{"formula": "Mo3P", "sg": "I-42m", "xc": "r2SCAN", "shear modulus [GPa]": 107, "Young's modulus [GPa]": 284}
{"formula": "BaRu2Sb2", "sg": "I4/mmm", "xc": "r2SCAN+rVV10", "shear modulus [GPa]": 38.4, "Young's modulus [GPa]": 96.8, "Poisson ratio": 0.26, "density [g/cm³]": 8.04, "hydrostatic bulk modulus [GPa]": 54.4, "universal anisotropy index": 2.4}
{"formula": "Sc6Ag5Ga", "sg": "Cmmm", "xc": "r2SCAN", "shear modulus [GPa]": 37.3, "Young's modulus [GPa]": 98.0, "Poisson ratio": 0.32, "density [g/cm³]": 6.16, "hydrostatic bulk modulus [GPa]": 88.7, "universal anisotropy index": 0.98}
{"formula": "BaCa2Rh", "sg": "Cmcm", "xc": "r2SCAN", "shear modulus [GPa]": 12.2, "Young's modulus [GPa]": 30.7, "Poisson ratio": 0.26, "density [g/cm³]": 3.89, "hydrostatic bulk modulus [GPa]": 19.7, "universal anisotropy index": 0.61}
{"formula": "TaNb5O8(PO4)4F2", "sg": "P21/c", "xc": "r2SCAN+rVV10", "shear modulus [GPa]": 58, "Young's modulus [GPa]": 136}
{"formula": "ZrPt5Cu2", "sg": "I4/mmm", "xc": "r2SCAN", "shear modulus [GPa]": 80.3, "Young's modulus [GPa]": 215, "Poisson ratio": 0.34, "density [g/cm³]": 16.7, "hydrostatic bulk modulus [GPa]": 223, "universal anisotropy index": 1.3}
{"formula": "TiIr", "sg": "Cmmm", "xc": "r2SCAN", "shear modulus [GPa]": 81.9, "Young's modulus [GPa]": 221, "Poisson ratio": 0.35, "density [g/cm³]": 13.4, "hydrostatic bulk modulus [GPa]": 242, "universal anisotropy index": 0.83}
{"formula": "MnPa4O10", "sg": "I4/m", "xc": "r2SCAN", "shear modulus [GPa]": 76.8, "Young's modulus [GPa]": 204, "Poisson ratio": 0.33, "density [g/cm³]": 9.71, "hydrostatic bulk modulus [GPa]": 196, "universal anisotropy index": 1.2}
{"formula": "WRe3", "sg": "P63/mmc", "xc": "r2SCAN", "shear modulus [GPa]": 99.9, "Young's modulus [GPa]": 275}
{"formula": "Sc3Hf", "sg": "Pmm2", "xc": "r2SCAN", "shear modulus [GPa]": 40.3, "Young's modulus [GPa]": 101, "Poisson ratio": 0.25, "density [g/cm³]": 5.44, "hydrostatic bulk modulus [GPa]": 67.0, "universal anisotropy index": 0.03}
{"formula": "BaSr3Pd8", "sg": "R3m", "xc": "r2SCAN", "shear modulus [GPa]": 32.7, "Young's modulus [GPa]": 87.3, "Poisson ratio": 0.33, "density [g/cm³]": 8.43, "hydrostatic bulk modulus [GPa]": 88.1, "universal anisotropy index": 0.34}
{"formula": "Mn2InGaAl2Te6Se2", "sg": "Pm", "xc": "r2SCAN+rVV10", "shear modulus [GPa]": 17, "Young's modulus [GPa]": 43}
{"formula": "MgV2Ga4", "sg": "I4/mmm", "xc": "r2SCAN", "shear modulus [GPa]": 61.4, "Young's modulus [GPa]": 153, "Poisson ratio": 0.24, "density [g/cm³]": 6.06, "hydrostatic bulk modulus [GPa]": 99.6, "universal anisotropy index": 1.0}
{"formula": "Sc4Ru3Ir", "sg": "I4/mmm", "xc": "r2SCAN", "shear modulus [GPa]": 66.8, "Young's modulus [GPa]": 176, "Poisson ratio": 0.32, "density [g/cm³]": 8.59, "hydrostatic bulk modulus [GPa]": 159, "universal anisotropy index": 0.34}
{"formula": "ScMg4Zn5", "sg": "P4/mmm", "xc": "r2SCAN", "shear modulus [GPa]": 30.4, "Young's modulus [GPa]": 78.2, "Poisson ratio": 0.29, "density [g/cm³]": 4.44, "hydrostatic bulk modulus [GPa]": 61.3, "universal anisotropy index": 4.0}
{"formula": "scheelite-type YVO4", "sg": "I41/a", "xc": "r2SCAN+rVV10", "shear modulus [GPa]": 66, "Young's modulus [GPa]": 173, "lab value": "YVO4 (I41/amd): Young's modulus 133 GPa"}